First-principles data

r²SCAN gives KTaO3 (Pm-3m) a cohesive energy of 6.39 eV/atom.
r²SCAN predicts that cubic calcium zirconate has a cohesive energy of 6.66 eV/atom.